bond-order (force field) gives CdTe [I4/m, no. 87] a volume of the unit cell of 679.9 Å³ and a number of formula units Z of 8.
PET-OMat-S (machine-learned potential) predicts that Nb3Ti2N5 [P-6m2, no. 187] has a cell volume of 106.4 Å³, a number of formula units Z of 1 and a volume per atom of 10.64 Å³.
PET-OMAD-S (machine-learned potential) gives Ga2PdIrSr [I-4m2, no. 119] a unit cell volume of 190.2 Å³ and a number of atoms in the cell of 10.
r²SCAN gives AlGaSb2 [Pmn2_1, no. 31] a unit cell volume of 233.8 Å³ and a number of formula units Z of 2.
PBEsol predicts that Be2GeSiP4 [I-4] has a cell volume V of 269.7 Å³, a number of atoms in the cell of 16 and a volume per atom of 16.86 Å³.
PBEsol gives ZnCd3Se4 [P-43m, no. 215] a unit cell volume of 213.0 Å³ and a number of atoms in the cell of 8.
SevenNet-l3i5 (machine-learned potential) predicts that MnCaF6 [C2/m, no. 12] has a cell volume (Z = 2) of 275.2 Å³.
r2SCAN+rVV10 predicts that Ga2BaGe2O8 [P2_1/c, no. 14] has a unit cell volume of 803.9 Å³ and a number of formula units Z of 4.
r²SCAN predicts that SmAu2Ge2 [P4/nmm] has a unit cell volume of 203.2 Å³, a number of atoms in the cell of 10 and a volume per atom of 20.32 Å³.
r²SCAN predicts that Ga4Sc2Ca [Immm, no. 71] has a cell volume (Z = 2) of 290.9 Å³.
r2SCAN+rVV10 gives AlGa3O6 [R-3, no. 148] a unit cell volume (hexagonal axes) of 558.0 Å³ and a number of atoms in the cell of 60.
PBEsol predicts that NiCu4 [R-3m] has a cell volume V (hexagonal axes, 15 atoms) of 165.7 Å³.